Simulation summary

[DFT (r2SCAN)] Ca2K2NF3 (space group No. 166): total magnetic moment = 0.00 μB per formula unit
[DFT (r2SCAN)] Y3NaC2 (space group No. 194): total magnetic moment = 0.00 μB per formula unit